Simulation summary

ZrTi3Ta4Ge4 in Amm2 was studied in DFT-r2SCAN, where its unit cell volume equals 419.9 Å³ and its number of formula units Z equals 2. Cu₂CdGeTe₂S₂ in C2 was studied in DFT-r2SCAN, where its unit cell volume equals 381.6 Å³ and its number of atoms in the cell equals 16. Within DFT-r2SCAN, GdAu₃O₆ in R3̄ is found to have a cell volume (hexagonal axes, 30 atoms) of 426.6 Å³ and a volume per atom of 14.22 Å³. Within DFT-PBEsol, Ni in Fm-3m is found to have a cell volume V (4 atoms) of 41.53 Å³ and a volume per atom of 10.38 Å³. EuPtAlGa₂ in C2 was studied in DFT-PBEsol, where its cell volume V (10 atoms) equals 191.9 Å³. Within DFT-r2SCAN, CaMg₂Te₃ in Pnma is found to have a volume of the conventional unit cell of 800.6 Å³, a number of formula units Z of 4 and a volume per atom of 33.36 Å³. Within GFN1-xTB (tight binding), WMoSe4 in Cm (remark: doubtful: it relaxed to a cell whose proportions differ from the given one's by over 8%) is found to have a volume of the conventional unit cell of 230.6 Å³ and a number of formula units Z of 2. Y5CuTe4 in I4/m was studied in DFT-r2SCAN, where its conventional cell volume equals 569.0 Å³ and its number of atoms in the cell equals 20. TbNi₃Al₉ in R32 was studied in DFT-PBE, where its conventional cell volume (hexagonal axes, 78 atoms) equals 1263 Å³ and its volume per atom equals 16.19 Å³. Tl₃InTe₄ in I4̄2m was studied in r2SCAN+rVV10, where its volume of the unit cell (16 atoms) equals 526.6 Å³. Mg₃PCl₃ in Pm3̄m was studied in DFT (LDA), where its conventional cell volume (Z = 1) equals 135.1 Å³ and its volume per atom equals 19.30 Å³. Y₂Ge in P6̄2m was studied in DFT-PBEsol, where its cell volume V equals 222.0 Å³ and its number of atoms in the cell equals 9. Within SevenNet-l3i5 (machine-learned potential), α-quartz SiO2 in P3221 is found to have a volume of the conventional unit cell of 120.8 Å³ and a number of atoms in the cell of 9. LaY₅Cu₄ in P4/mmm was studied in DFT-r2SCAN, where its unit-cell volume equals 237.2 Å³ and its number of formula units Z equals 1. Within EAM (force field), TiCoPtAl in I4̄m2 (remark: doubtful: it relaxed to a cell whose proportions differ from the given one's by over 8%) is found to have a conventional cell volume of 117.3 Å³, a number of atoms in the cell of 8 and a volume per atom of 14.67 Å³. K₂BiSbO₆ in R3 was studied in MACE-MPA-0 (machine-learned potential), where its unit cell volume (hexagonal axes) equals 505.8 Å³ and its number of atoms in the cell equals 30.